Computed values

We ran DFT-r2SCAN on CoSnAs (P2₁/c, monoclinic) and found that its energy above hull is 66 meV/atom, its cohesive energy is 3.69 eV/atom, its states at Fermi level is 0.45 per eV per atom, its unenhanced Sommerfeld coefficient is 3.18 mJ/(mol K²), its density is 7.82 g/cm³ and its formation energy with spin-orbit coupling is -0.072 eV/atom.

When Sc₂Co₃Ni (R3̄m, rhombohedral) is calculated with DFT-r2SCAN, the energy above hull is 0.0 meV/atom, the cohesive energy is 4.82 eV/atom, the states at Fermi level is 0.43 per eV per atom, the unenhanced Sommerfeld coefficient is 6.12 mJ/(mol K²) and the density is 6.59 g/cm³.

We ran DFT-r2SCAN on La2Ag2Zn3 (C2/m) and found that its energy above hull is 38 meV/atom, its cohesive energy is 2.88 eV/atom, its states at Fermi level is 0.58 per eV per atom, its unenhanced Sommerfeld coefficient is 9.52 mJ/(mol K²) and its density is 7.48 g/cm³.

When HfWSi (Pnma) is calculated with DFT-r2SCAN, the energy above hull is 0.0 meV/atom, the cohesive energy is 6.99 eV/atom, the states at Fermi level is 0.36 per eV per atom, the unenhanced Sommerfeld coefficient is 2.52 mJ/(mol K²), the density is 13.15 g/cm³ and the formation energy with spin-orbit coupling is -0.655 eV/atom.

When Ca₂FePt₂ (Immm, orthorhombic) is calculated with DFT-r2SCAN, the energy above hull is 49 meV/atom, the cohesive energy is 4.77 eV/atom, the states at Fermi level is 0.46 per eV per atom, the unenhanced Sommerfeld coefficient is 5.35 mJ/(mol K²), the density is 8.39 g/cm³ and the formation energy with spin-orbit coupling is -0.708 eV/atom.

When MnFe3Si8 (P4/mmm) is calculated with DFT-r2SCAN, the energy above hull is 67 meV/atom, the cohesive energy is 4.75 eV/atom, the states at Fermi level is 0.33 per eV per atom, the unenhanced Sommerfeld coefficient is 9.5 mJ/(mol K²) and the density is 4.99 g/cm³.

When LaScMg₆ (P4/mmm, tetragonal) is calculated with DFT-r2SCAN, the energy above hull is 75 meV/atom, the cohesive energy is 2.30 eV/atom, the states at Fermi level is 0.94 per eV per atom, the unenhanced Sommerfeld coefficient is 17.76 mJ/(mol K²) and the density is 2.68 g/cm³.

We ran DFT-r2SCAN on MgAg2Au (I-4m2) and found that its energy above hull is 41 meV/atom, its cohesive energy is 2.98 eV/atom, its states at Fermi level is 0.27 per eV per atom, its unenhanced Sommerfeld coefficient is 2.52 mJ/(mol K²), its density is 10.45 g/cm³ and its formation energy with spin-orbit coupling is -0.267 eV/atom.

We ran DFT-r2SCAN on CaAu₂Al₂ (P4/nmm, tetragonal) and found that its energy above hull is 0.0 meV/atom, its cohesive energy is 3.91 eV/atom, its states at Fermi level is 0.39 per eV per atom, its unenhanced Sommerfeld coefficient is 4.60 mJ/(mol K²), its density is 8.05 g/cm³ and its formation energy with spin-orbit coupling is -0.718 eV/atom.

We ran DFT-r2SCAN on LaRh₆Ge₃Si (P6̄m2, hexagonal) and found that its energy above hull is 0.0 meV/atom, its cohesive energy is 5.68 eV/atom, its states at Fermi level is 0.35 per eV per atom, its unenhanced Sommerfeld coefficient is 9.0 mJ/(mol K²) and its density is 9.79 g/cm³.

We ran DFT-r2SCAN on Sc₃Ge₇ (Cmmm, orthorhombic) and found that its energy above hull is 83 meV/atom, its cohesive energy is 4.38 eV/atom, its states at Fermi level is 0.32 per eV per atom, its unenhanced Sommerfeld coefficient is 7.5 mJ/(mol K²) and its density is 5.89 g/cm³.

When KCu4F8 (C2/m) is calculated with r²SCAN+U, the energy above hull is 104 meV/atom, the states at Fermi level is 0.99 per eV per atom, the unenhanced Sommerfeld coefficient is 30.4 mJ/(mol K²) and the density is 3.47 g/cm³.

We ran DFT-r2SCAN on V3Ir5 (Amm2) and found that its energy above hull is 27 meV/atom, its cohesive energy is 6.76 eV/atom, its states at Fermi level is 0.53 per eV per atom, its unenhanced Sommerfeld coefficient is 9.92 mJ/(mol K²), its density is 16.79 g/cm³ and its formation energy with spin-orbit coupling is -0.554 eV/atom.

When RhZn₅ (P6̄2m, hexagonal) is calculated with DFT-r2SCAN, the energy above hull is 60 meV/atom, the cohesive energy is 2.36 eV/atom, the states at Fermi level is 0.35 per eV per atom, the unenhanced Sommerfeld coefficient is 4.92 mJ/(mol K²) and the density is 8.72 g/cm³.

We ran DFT-r2SCAN on Mg₆Ga₁₂Sn (R3̄, rhombohedral) and found that its energy above hull is 132 meV/atom, its cohesive energy is 2.52 eV/atom, its states at Fermi level is 0.37 per eV per atom, its unenhanced Sommerfeld coefficient is 16.5 mJ/(mol K²), its density is 4.87 g/cm³ and its formation energy with spin-orbit coupling is -0.014 eV/atom.

When V2CrRu (P4/mmm) is calculated with DFT-r2SCAN, the energy above hull is 19 meV/atom, the cohesive energy is 5.04 eV/atom, the states at Fermi level is 0.52 per eV per atom, the unenhanced Sommerfeld coefficient is 4.92 mJ/(mol K²) and the density is 8.07 g/cm³.

We ran DFT-r2SCAN on SrAuSi (P6̄m2, hexagonal) and found that its energy above hull is 20 meV/atom, its cohesive energy is 4.00 eV/atom, its states at Fermi level is 0.50 per eV per atom, its unenhanced Sommerfeld coefficient is 3.54 mJ/(mol K²), its density is 7.06 g/cm³ and its formation energy with spin-orbit coupling is -0.730 eV/atom.

When Sc₂Zr₅In (Amm2, orthorhombic) is calculated with DFT-r2SCAN, the energy above hull is 92 meV/atom, the cohesive energy is 4.95 eV/atom, the states at Fermi level is 1.15 per eV per atom, the unenhanced Sommerfeld coefficient is 21.68 mJ/(mol K²) and the density is 5.90 g/cm³.

When Nb₃Ru₂Ir (Cmmm, orthorhombic) is calculated with DFT-r2SCAN, the energy above hull is 107 meV/atom, the cohesive energy is 6.81 eV/atom, the states at Fermi level is 1.12 per eV per atom, the unenhanced Sommerfeld coefficient is 15.84 mJ/(mol K²), the density is 11.76 g/cm³ and the formation energy with spin-orbit coupling is -0.307 eV/atom.

We ran r²SCAN+rVV10 on Hg3Bi4Sb2 (P-1) and found that its energy above hull is 56 meV/atom, its cohesive energy is 1.95 eV/atom, its states at Fermi level is 0.29 per eV per atom, its unenhanced Sommerfeld coefficient is 6.03 mJ/(mol K²), its density is 10.11 g/cm³ and its formation energy with spin-orbit coupling is 0.062 eV/atom.

When ScZr₈ (P6/mmm, hexagonal) is calculated with DFT-r2SCAN, the energy above hull is 0.0 meV/atom, the cohesive energy is 5.53 eV/atom, the states at Fermi level is 0.51 per eV per atom, the unenhanced Sommerfeld coefficient is 10.89 mJ/(mol K²) and the density is 6.19 g/cm³.

We ran DFT-r2SCAN on Ti₆WRh₅ (Cmmm, orthorhombic) and found that its energy above hull is 8 meV/atom, its cohesive energy is 5.98 eV/atom, its states at Fermi level is 0.92 per eV per atom, its unenhanced Sommerfeld coefficient is 26.0 mJ/(mol K²), its density is 9.18 g/cm³ and its formation energy with spin-orbit coupling is -0.705 eV/atom.

We ran DFT-r2SCAN on Y4S3 (C2/m) and found that its energy above hull is 1 meV/atom, its cohesive energy is 5.57 eV/atom, its states at Fermi level is 0.45 per eV per atom, its unenhanced Sommerfeld coefficient is 7.49 mJ/(mol K²) and its density is 4.59 g/cm³.

When BaPtZnSn2 (P4/nmm) is calculated with DFT-r2SCAN, the energy above hull is 0.0 meV/atom, the cohesive energy is 3.84 eV/atom, the states at Fermi level is 0.37 per eV per atom, the unenhanced Sommerfeld coefficient is 4.40 mJ/(mol K²), the density is 8.49 g/cm³ and the formation energy with spin-orbit coupling is -0.690 eV/atom.